Calculated properties

Q: What does r²SCAN+rVV10 give for rhombohedral Ba₃SmInS₆ (R3̄c)?
A: The mean phonon frequency (Ba) is 87 cm-1, the mean phonon frequency (Sm) is 112 cm-1, the mean phonon frequency (In) is 125 cm-1 and the mean phonon frequency (S) is 208 cm-1.

Q: What does r2SCAN meta-GGA give for MnSc2Se4 (C2/m)?
A: The mean phonon frequency (Mn) is 128 cm-1, the mean phonon frequency (Sc) is 202 cm-1 and the mean phonon frequency (Se) is 141 cm-1.

Task: estimate the r2SCAN meta-GGA result for orthorhombic ZnMnAlS₄ (Imma).
Answer: mean phonon frequency (Zn) 146 cm-1, mean phonon frequency (Mn) 195 cm-1, mean phonon frequency (Al) 269 cm-1 and mean phonon frequency (S) 251 cm-1

Task: estimate the r2SCAN meta-GGA result for monoclinic VAsO₄ (P2₁/c).
Answer: mean phonon frequency (V) 277 cm-1, mean phonon frequency (As) 325 cm-1 and mean phonon frequency (O) 468 cm-1

Q: What does r²SCAN+U give for orthorhombic BaFe₂(P₂O₇)F₂ (Pmmn)?
A: The mean phonon frequency (Ba) is 96 cm-1, the mean phonon frequency (Fe) is 198 cm-1, the mean phonon frequency (P) is 649 cm-1, the mean phonon frequency (O) is 526 cm-1 and the mean phonon frequency (F) is 208 cm-1.

Q: What does r2SCAN meta-GGA give for apatite-type Ba₁₀(PO₄)₆S?
A: The mean phonon frequency (Ba) is 100 cm-1, the mean phonon frequency (P) is 629 cm-1, the mean phonon frequency (O) is 463 cm-1 and the mean phonon frequency (S) is 193 cm-1.

Task: estimate the r²SCAN+U result for rhombohedral MnAl₂TiO₆ (R3).
Answer: mean phonon frequency (Mn) 209 cm-1, mean phonon frequency (Al) 398 cm-1, mean phonon frequency (Ti) 332 cm-1 and mean phonon frequency (O) 482 cm-1

Task: estimate the r2SCAN meta-GGA result for vaterite-type erbium orthoborate (C2/c).
Answer: mean phonon frequency (Er) 139 cm-1, mean phonon frequency (B) 839 cm-1 and mean phonon frequency (O) 525 cm-1